crystal & space group & system & theory & result \\
\hline
BaSr2P2O8 & No. 166 & hole transport & HSE06+SOC & Seebeck coefficient at 600 K (doping 1e+18 per cm³) 841 μV/K; Seebeck coefficient at 600 K (doping 1e+19 per cm³) 643 μV/K; Seebeck coefficient at 600 K (doping 1e+20 per cm³) 445 μV/K; Seebeck coefficient at 600 K (doping 1e+21 per cm³) 246 μV/K \\
Bi2Sr4Te & No. 122 & - & r2SCANh & computed least direct gap 1.85 eV; computed band gap with spin-orbit coupling 1.37 eV; density 5.76 g/cm³; energy above competing phases -16 meV/atom \\
Sn2CaGe & No. 123 & - & DFT-r2SCAN & electrons per atom (filled shells, Sn 5s) 1.6; band centre from the Fermi level (filled shells, Sn 5s) -6.95 eV; electrons per atom (filled shells, Sn 5p) 2.7; band centre from the Fermi level (filled shells, Sn 5p) -3.03 eV; electrons per atom (filled shells, Ge 4s) 1.7; band centre from the Fermi level (filled shells, Ge 4s) -7.88 eV \\
MgBe6C2N2 & R-3m & - & DFT-HSE06 & computed least direct gap 5.05 eV \\
SnBeAg2Se4 & No. 82 & substitutional Sb impurity at the Sn site, in the growth regime where the defect forms most readily & r2SCAN+rVV10 with HSE06 band edges & formation energy with Fermi level at valence band top (charge +1) 0.04 eV; formation energy with Fermi level at valence band top (charge 0) 0.85 eV; formation energy with Fermi level at valence band top (charge -1) 2.11 eV \\
PdCaBa2O6 & No. 225 & - & DFT-r2SCAN & plasma frequency 1.34 eV; rms Fermi velocity 1.15 ×10⁵ m/s; resistivity times mean free path 33.7 ×10⁻¹⁶ Ω m²; spin polarisation of current -100 % \\
ZrIn2Br6 & No. 128 & conduction electrons & HSE06+SOC & Seebeck coefficient at 600 K (doping 1e+18 per cm³) -696 μV/K; Seebeck coefficient at 600 K (doping 1e+19 per cm³) -498 μV/K; Seebeck coefficient at 600 K (doping 1e+20 per cm³) -303 μV/K; Seebeck coefficient at 600 K (doping 1e+21 per cm³) -126 μV/K \\
TaLaPb2O6 & No. 148 & - & DFT (LDA) & mean electron effective mass 0.45 electron masses \\